PdNiAs [P-62m] by optB88-vdW → unit cell volume (9 atoms) 130.1 Å³, volume per atom 14.45 Å³
Y2Pd2Sn [Immm] by DFT-r2SCAN → unit cell volume 219.9 Å³, number of atoms in the cell 10
Ti2SiMoC4 [P3m1] by DFT-HSE06 → unit cell volume 97.14 Å³, number of formula units Z 1, volume per atom 12.14 Å³
AgAu2InSn2 [No. 115] by WC → unit cell volume 139.5 Å³, number of atoms in the cell 6
Ga3InN4 [R3m] by r2SCAN+D3(BJ)-ATM → unit cell volume (hexagonal axes, 24 atoms) 295.3 Å³, volume per atom 12.31 Å³
greenockite (cadmium sulfide) by revPBE → unit cell volume 107.2 Å³, number of formula units Z 2
cubic palladium diselenide by rVV10 → unit cell volume (12 atoms) 254.4 Å³, volume per atom 21.20 Å³
AgCu3Al6 [P3m1] by AM05 → unit cell volume 152.4 Å³, number of atoms in the cell 10
Ca2AuPd [No. 123] by OFR2 → unit cell volume 87.97 Å³, number of formula units Z 1
Sr2SnTiO6 [No. 87] by DFT-r2SCAN → unit cell volume (20 atoms) 252.9 Å³
TaN [P63/mmc] by DFT-PBEsol → unit cell volume 84.71 Å³, number of atoms in the cell 8, volume per atom 10.59 Å³
Ti2Be3Si [No. 166] by DFT-r2SCAN → unit cell volume (hexagonal axes) 207.4 Å³, number of atoms in the cell 18
Rb3NbSe3Te [No. 9] by PET-OMAD-S+D3(BJ) (machine-learned potential) → unit cell volume (32 atoms) 1078 Å³
MgZn2S2Se [No. 156] by PBEsol+D3(BJ) → unit cell volume 124.6 Å³, number of atoms in the cell 6, volume per atom 20.77 Å³
Pd2CuAu [No. 156] by optB88-vdW → unit cell volume (Z = 1) 61.06 Å³
InScO2 [No. 166] by MACE-MPA-0 (machine-learned potential) → unit cell volume (hexagonal axes) 190.5 Å³, number of formula units Z 3
LiRu7N [No. 36] by DFT-r2SCAN → unit cell volume 903.6 Å³, number of formula units Z 8
Ga5P2AsSb2 [No. 44] by vdW-DF → unit cell volume 533.7 Å³, number of formula units Z 2
V5Se2S2 [No. 12] by DFT-PBEsol → unit cell volume 258.5 Å³, number of atoms in the cell 18
NaCaAu2Sb2 [P3m1] by r2SCAN+rVV10 → unit cell volume (Z = 1) 139.6 Å³, volume per atom 23.26 Å³
AlScIrPt [No. 216] by r2SCAN+rVV10 → unit cell volume 245.5 Å³, number of atoms in the cell 16
TiVO4 [No. 119] by SevenNet-l3i5 (machine-learned potential) → unit cell volume (Z = 2) 139.3 Å³
palladium sulfite (PdSO3) [No. 11] by vdW-DF3-opt2 → unit cell volume 144.1 Å³, number of atoms in the cell 10
SrIr2O6 [No. 162] by DFT-HSE06 → unit cell volume (Z = 1) 126.3 Å³